Crystal & Space group & System & Functional & Remark & Result \\
\hline
cubic GaN(110)/cubic Ge(110) & - & - & r2SCAN+rVV10 with HSE06 band edges & - & band offset VBM(GaN) − VBM(Ge) -2.43 eV; band offset CBM(GaN) − CBM(Ge) -0.10 eV \\
LaBiOSe2 & P4/nmm & Se vacancy, site 2c at 0.25 0.25 0.81 & DD-RSH-CAM & further charges may be stable; By its imaginary polar vibration the perfect crystal would distort at 0 K, and these numbers are for the undistorted form & transition level ε(2+/+) measured from the VBM 0.92 eV; transition level ε(2+/+) measured down from the CBM 0.00 eV; transition level ε(+/0) measured from the VBM 0.92 eV; donor ionization energy (+/0) 0.00 eV \\